Simulation summary

We ran PET-OMat-S+D3(BJ) (machine-learned potential) on potassium tellurate(IV) in P-3 and found that its unit-cell volume is 241.0 Å³, its number of atoms in the cell is 12 and its volume per atom is 20.08 Å³.